Calculated properties

1. Mg2PtSi2 (space group P4/mbm): DFT-r2SCAN unscreened Drude plasma energy 4.04 eV, lowest of the three principal unscreened plasma energies 2.85 eV, energy of the lowest-lying plasmon 15.91 eV, solar absorptance α_s (opaque) 47 %, T_vis of a 10 nm film 30 %, hyperbolic spectral bandwidth Δ(ħω) 0.64 eV
2. Zn3ScN3 (space group P6_3/mmc): the study of doping limits (r2SCAN, against HSE06's band edges) p-type doping limit above the VBM 0.43 eV, E_C − E_F at the n-type doping limit 0.41 eV, larger of the n-type and p-type doping limits 0.43 eV